Simulation summary

r2SCAN+rVV10 with HSE06 band edges gives the 2D heterostructure MgCl$_{2}$/Bi$_{2}$Te$_{2}$Se (remark: this method failed a lab check: barrier for holes) a valence band lineup (bottom layer measured from the top layer) of 3.59 eV. r2SCAN with HSE06 band edges gives B-site Si in Ca$_{3}$B$_{2}$N$_{4}$ (#58) (Wyckoff position 8h (0.24, 0.0, 0.26)) (remark: further charges may be stable) an ε(-1/+1) − E$_{v}$ of 2.34 eV and an E$_{c}$ − ε(-1/+1) of 1.23 eV. HSE06+D3 gives ZnPSe$_{2}$S (#2) a highest zone-center phonon frequency of the computed cell of 572.3 cm-1 and an alloy formation enthalpy from the R-3 parent compounds ZnPS$_{3}$ and ZnPSe$_{3}$ of 3.386 meV/atom. Measurements on Bi2Ti2O7 (pyrochlore, Fd-3m) find a band gap of 2.8 eV (approximate). HSE06 predicts that Bi$_{2}$Ti$_{2}$O$_{7}$ (bismuth pyrotitanate) (#4) has a theoretical minimum direct energy gap of 3.92 eV. r2SCAN+rVV10 with HSE06 band edges predicts that Sb-site C in CuAu-I-type GaSb$_{0.5}$As$_{0.5}$ (defect formation energy minimized over growth conditions) has an E$_{form}$ (E$_{F}$ at midgap) of 1.59 eV. r2SCAN gives Sr$_{2}$Pt$_{7}$GaP$_{3}$ (strontium platinum gallium phosphide) (#119) a shear modulus of 44.5 GPa, a Young's modulus (Y) of 122 GPa, a negative ratio of transverse to axial strain of 0.37, a crystal density of 12.5 g/cc, a bulk modulus under hydrostatic loading of 155 GPa and a universal anisotropy index A^U of 1.3. r2SCAN+rVV10 with HSE06 band edges gives Zn-site Mn in ordered Cd$_{0.25}$Zn$_{0.75}$Se (#115) (2f position, fractional coordinates 0.5, 0.5, 0.26) a number of unpaired spins in charge state 0 of 5. r2SCAN gives intermetallic Ba$_{2}$AgSn$_{3}$ (#69) a Ba 5p electron count per atom (filled states) of 6.0, a barycentre of the filled part of the Ba 5p band referenced to the Fermi energy of -14.05 eV, an Ag 4d electron count per atom (filled states) of 9.8, a barycentre of the filled part of the Ag 4d band referenced to the Fermi energy of -5.08 eV, a Sn 5s electron count per atom (filled states) of 1.5 and a barycentre of the filled part of the Sn 5s band referenced to the Fermi energy of -7.48 eV.